| crystal | space group | system | functional | remark | result | experiment |
|---|---|---|---|---|---|---|
| SrTaNO2 | P4mm | - | DFT (r2SCAN) | doubtful: two programs disagree under PBEsol | calculated band gap 1.72 eV | SrTaNO2 (I4/mcm): optical gap 2.1 eV (powder, diffuse reflectance onset) |
| Pd7SnBi2P2 | I4/mmm, No. 139 | - | DFT (r2SCAN) | - | bulk modulus 117 GPa | - |
| Gd(OH)2I | P21/m, No. 11 | - | r²SCAN+rVV10 | - | field gradient Vzz (Gd) 16.5 ×10²¹ V/m²; field gradient's asymmetry (Gd) 0.30; quadrupole coupling size (Gd) 508 MHz; highest NQR line (Gd) 258 MHz; field gradient Vzz (I) 16.7 ×10²¹ V/m²; field gradient's asymmetry (I) 0.48 | - |
| AgCd2GaS4(010) [Pmn21] covered by Os(10-11) [P63/mmc] | - | - | r²SCAN+rVV10 | - | shortest distance across 2.36 Å; interface dipole 0.622 eV | - |
| Sr6MgCu2 | Immm | - | DFT (r2SCAN) | - | nearest neighbours (Cu–Cu) 2.48 Å; nearest neighbours (Sr–Cu) 3.14 Å; nearest neighbours (Mg–Cu) 3.50 Å; nearest neighbours (Sr–Mg) 3.54 Å | - |
| Ti3NbIn | Cmcm, No. 63 | - | DFT (r2SCAN) | - | magnetisation 0.24 T; spin polarisation at Fermi level 16 % | - |
| AuNb2S4 | P3m1, No. 156 | - | r²SCAN+rVV10 | - | density 6.48 g/cm³ | - |
| HfZrO4 | Pc | Ga on Hf's site next to Mg on Hf's site, an ordered alloy | hybrid DFT (HSE06) | some electrons of Ga_Hf–Mg_Hf(-5) may be the host's own; Ga_Hf–Mg_Hf(-5) may not be converged; the host may rearrange around Ga_Hf–Mg_Hf(-5); shallow levels aren't counted | lowest stable charge -5 e | - |
| Zn2OS | I-42d, No. 122 | - | DFT (r2SCAN) | signs depend on the cell's orientation | electrons' part of the Pockels coefficient (r41) -0.44 pm/V; electrons' part of the Pockels coefficient (r63) -0.45 pm/V | - |
| La2ZrO5 | Pnma, No. 62 | - | DFT (r2SCAN) | - | hole mass (along c) 2.4 m_e; hole mass (along a) 4.2 m_e; hole mass (along b) 8.4 m_e | - |
| MgTa4Rh5 | P4/mmm | - | DFT (r2SCAN) | - | unscreened plasma energy of free electrons 5.75 eV; least unscreened plasma energy over polarisations 5.15 eV; lowest plasmon 14.46 eV; sunlight absorbed by an opaque piece 37 %; daylight through a 10 nm film 18 %; width of hyperbolic range 0.00 eV | - |
| CsPdHg3 | Pm-3m | - | DFT (r2SCAN) | - | absorption of a small sphere in water (400 to 700 nm) 43 μm²/μm³; absorption of a small sphere in water (700 to 1350 nm) 15 μm²/μm³ | - |
| Se2S | C2, No. 5 | wavelength: 405, thickness: 500, diameter: 20, bias: 1.2, gap: HSE06, bands: semilocal | HSE06, with r²SCAN's spin-orbit correction | - | calculated band gap in the photodiode 2.03 eV | - |
| DyNiBi | F-43m | (100) surface, ending in Ni over DyBi, from the bulk band edges | hybrid DFT (HSE06) | 4f levels left out | surface electron affinity 3.40 eV | - |
| RbAmPo2 | R-3m, No. 166 | - | r²SCAN+rVV10 | - | volume 41.2 Å³/atom | - |
| In7S10 | R32, No. 155 | - | r²SCAN+rVV10 and r²SCAN | - | electron Frohlich coupling 1.28; electron polaron binding 29 meV; electron polaron mass 0.36 m_e; mean longitudinal polar phonon 22 meV | - |